Calculated properties

Compound & Space group & Functional & States at the Fermi level [per eV per atom] \\
\hline
ScTa2C3 & Immm & r²SCAN & 0.23 \\
In₄Mg₄Ba₃ & Immm & r²SCAN & 0.50 \\
Ta₃C₂ & R3̄c & r²SCAN & 0.50 \\
Sn₄Pd₂CaSr & Amm2 & r²SCAN & 0.32 \\
ZrRh2Al5 & I4/mmm & r²SCAN & 0.51 \\
YLa₃Ca₂Te₆ & C2/m & r²SCAN+rVV10 & 0.50 \\
AlZnScLa & F4̄3m & r²SCAN & 0.68 \\
RhSrAsF & P4/nmm & r²SCAN & 0.33 \\
GaSc₄Te₃ & P2/c & r²SCAN & 0.37 \\
Zn₄Au₂Pd & Cmmm & r²SCAN & 0.31 \\
SnZnCaSr & F4̄3m & r²SCAN & 0.063 \\
Zr3FeIr2 & Cmmm & r²SCAN & 0.65 \\
B2 ScSb & - & r²SCAN & 0.78 \\
SnPd₆Mg & P4/mmm & r²SCAN & 0.73 \\
Zn₂Au₃Sr & P6/mmm & r²SCAN & 0.33 \\
SnIn₃ & P4/mmm & r²SCAN & 0.47 \\
Sc₆As₅S & C2/m & r²SCAN & 0.18 \\
RuY₂Ge & P2₁/m & r²SCAN & 0.46 \\
InPdAu₂ & F4̄3m & r²SCAN & 0.31 \\
Zr2BBi & P63/mmc & r²SCAN & 0.51 \\
Sn₂Pd₈S & Immm & r²SCAN & 0.31 \\
Ga₄ZnRh₃Y₂ & P4̄m2 & r²SCAN & 0.56 \\
Au₆Zr₅Sc & Cm & r²SCAN & 0.58 \\
Y2Ru3Rh & R-3m & r²SCAN & 0.79 \\
PaRbPo₃ & P6₃/mmc & r²SCAN+rVV10 & 0.17 \\
In₃Zn & Pnma & r²SCAN & 0.42 \\
LaCa₂SrS₄ & P2/m & r²SCAN & 0.26 \\
Ba4AgGa3 & Pmm2 & r²SCAN & 0.91 \\
Zn₂Pt₃Ti₃ & Immm & r²SCAN & 0.41 \\
Fe₄ZrMg & F4̄3m & r²SCAN & 1.10 \\
ZrZnInGa & Pmmm & r²SCAN & 0.26 \\
Zn₃Pt₂Ba₃ & Cmcm & r²SCAN & 0.57 \\